Computed values

Q: What does r2SCAN give for Ca5Pt3 (I4/mcm)?
A: The electrons per atom (filled shells, Pt 5d) is 9.5 and the band centre from the Fermi level (filled shells, Pt 5d) is -2.92 eV.

Task: estimate the r2SCAN result for rhombohedral AlGa2Pd4Mg (R-3m).
Answer: electrons per atom (filled shells, Al 3p) 2.1 and band centre from the Fermi level (filled shells, Al 3p) -4.39 eV

Task: estimate the r2SCAN result for tetragonal Ga2InSc5 (I4/mcm).
Answer: electrons per atom (filled shells, Sc 3d) 1.7, band centre from the Fermi level (filled shells, Sc 3d) -1.33 eV, electrons per atom (filled shells, In 5s) 1.3, band centre from the Fermi level (filled shells, In 5s) -5.88 eV, electrons per atom (filled shells, In 5p) 3.0 and band centre from the Fermi level (filled shells, In 5p) -1.70 eV

Task: estimate the r2SCAN result for Ca2Pt3AuSn4 (P-4m2).
Answer: electrons per atom (filled shells, Sn 5p) 3.0 and band centre from the Fermi level (filled shells, Sn 5p) -3.43 eV

Q: What does r2SCAN give for tetragonal AlZnPdNi (P4mm)?
A: The electrons per atom (filled shells, Ni 3d) is 9.0, the band centre from the Fermi level (filled shells, Ni 3d) is -2.08 eV, the electrons per atom (filled shells, Pd 4d) is 9.4, the band centre from the Fermi level (filled shells, Pd 4d) is -3.81 eV, the electrons per atom (filled shells, Zn 3d) is 10 and the band centre from the Fermi level (filled shells, Zn 3d) is -7.55 eV.

Task: estimate the r2SCAN result for rhombohedral Zr6ON (R32).
Answer: electrons per atom (filled shells, Zr 4d) 2.9, band centre from the Fermi level (filled shells, Zr 4d) -1.58 eV, electrons per atom (filled shells, O 2p) 4.8, band centre from the Fermi level (filled shells, O 2p) -6.93 eV, electrons per atom (filled shells, N 2p) 4.1 and band centre from the Fermi level (filled shells, N 2p) -4.75 eV

Task: estimate the r2SCAN result for tetragonal Zn2CuPd6 (P42/mnm).
Answer: electrons per atom (filled shells, Pd 4d) 9.5, band centre from the Fermi level (filled shells, Pd 4d) -2.53 eV, electrons per atom (filled shells, Cu 3d) 9.8, band centre from the Fermi level (filled shells, Cu 3d) -2.27 eV, electrons per atom (filled shells, Zn 3d) 10 and band centre from the Fermi level (filled shells, Zn 3d) -6.96 eV

Task: estimate the r2SCAN result for tetragonal PtNi4La2Sb3 (P-4m2).
Answer: electrons per atom (filled shells, La 5d) 2.3, band centre from the Fermi level (filled shells, La 5d) -2.66 eV, electrons per atom (filled shells, La 4f) 0.2, band centre from the Fermi level (filled shells, La 4f) -1.86 eV, electrons per atom (filled shells, Ni 3d) 8.9 and band centre from the Fermi level (filled shells, Ni 3d) -1.72 eV

Q: What does r2SCAN+U give for monoclinic MnNiP2O7 (C2)?
A: The electrons per atom (filled shells, O 2p) is 5.1 and the band centre from the valence band top (filled shells, O 2p) is -4.19 eV.

Q: What does r2SCAN give for Ruddlesden–Popper Sn2Ba3O7?
A: The electrons per atom (filled shells, Ba 5p) is 5.9, the band centre from the valence band top (filled shells, Ba 5p) is -10.40 eV, the electrons per atom (filled shells, Sn 5s) is 0.6, the band centre from the valence band top (filled shells, Sn 5s) is -6.35 eV, the electrons per atom (filled shells, Sn 5p) is 0.9 and the band centre from the valence band top (filled shells, Sn 5p) is -3.61 eV.

Q: What does r2SCAN+rVV10 give for monoclinic C16H14N2O4S (P21)?
A: The electrons per atom (filled shells, C 2p) is 2.8, the band centre from the valence band top (filled shells, C 2p) is -4.69 eV, the electrons per atom (filled shells, H 1s) is 0.7, the band centre from the valence band top (filled shells, H 1s) is -5.54 eV, the electrons per atom (filled shells, O 2p) is 4.6 and the band centre from the valence band top (filled shells, O 2p) is -3.87 eV.

Q: What does r2SCAN give for hexagonal Ga3Zn2Sr (P6/mmm)?
A: The electrons per atom (filled shells, Zn 3d) is 9.9, the band centre from the Fermi level (filled shells, Zn 3d) is -7.98 eV, the electrons per atom (filled shells, Ga 4s) is 1.4, the band centre from the Fermi level (filled shells, Ga 4s) is -6.34 eV, the electrons per atom (filled shells, Ga 4p) is 2.8 and the band centre from the Fermi level (filled shells, Ga 4p) is -3.45 eV.

Task: estimate the r2SCAN result for tetragonal ZnPd2 (I4/mmm).
Answer: electrons per atom (filled shells, Pd 4d) 9.5, band centre from the Fermi level (filled shells, Pd 4d) -2.61 eV, electrons per atom (filled shells, Zn 3d) 10 and band centre from the Fermi level (filled shells, Zn 3d) -7.14 eV

Q: What does r2SCAN+rVV10 give for orthorhombic LuTeAt (Pmmn)?
A: The electrons per atom (filled shells, Lu 5d) is 1.9, the electrons per atom (filled shells, Lu 4f) is 14, the band centre from the valence band top (filled shells, Lu 4f) is -5.11 eV, the electrons per atom (filled shells, Te 5s) is 1.7, the band centre from the valence band top (filled shells, Te 5s) is -10.59 eV and the electrons per atom (filled shells, Te 5p) is 4.6.

Task: estimate the r2SCAN+U result for rhombohedral Sr2VB2O6 (R-3m).
Answer: electrons per atom (filled shells, V 3d) 3.5, band centre from the valence band top (filled shells, V 3d) -1.08 eV, electrons per atom (filled shells, B 2p) 1.0, band centre from the valence band top (filled shells, B 2p) -7.26 eV, electrons per atom (filled shells, O 2p) 5.1 and band centre from the valence band top (filled shells, O 2p) -5.53 eV

Task: estimate the r2SCAN result for YbIr3B2 (P6/mmm).
Answer: electrons per atom (filled shells, B 2p) 2.5 and band centre from the Fermi level (filled shells, B 2p) -5.45 eV